Calculated properties

According to r2SCAN with HSE06 band edges, the Mg_{i} defect in CaFe2O4-type MgAl2O4 (remark: further charges may be stable) has a trap level E_t − E_v (2+/+) of 6.00 eV and a trap depth E_c − E_t (2+/+) of 1.14 eV. At the DD-RSH-CAM level, the Ge_{Lu} defect in Lu2Ge2O7 (space group P-1) (2i site at (0.23, 0.45, 0.24)) shows a trap level E_t − E_v (+/-) of 4.15 eV and a trap depth E_c − E_t (+/-) of 2.76 eV. According to HSE06, a nearest-neighbor H_{i}–B_{Mg} pair in rock-salt MgO (remark: at or just beyond a band edge in HSE06) has a trap level E_t − E_v (0/2-) of 6.66 eV and a trap depth E_c − E_t (0/2-) of -0.12 eV. At the HSE06 level, In on Cd's site in CdZn2S3 (space group Cc) (remark: further charges may be stable) shows a trap level E_t − E_v (+/0) of 2.79 eV and a trap depth E_c − E_t (+/0) of 0.03 eV.